Calculations on an oxygen-on-nitrogen substitution in ordered Ga0.25Al0.75N [Cm] (2a position with (x, y, z) = (0.44, 0, 0.76)) with r2SCAN with HSE06 band edges yield a no. of unpaired electrons for defect charge +1 of 0.00, a no. of unpaired electrons for defect charge 0 of 1 and a no. of unpaired electrons for defect charge -1 of 0.00.